DFT results

formula & space group & functional & spontaneous electric polarisation (P$_s$) [μC/cm2] \\
\hline
SrBi2O6 & P-31m & r2SCAN, at 0 K, by one route & 0 \\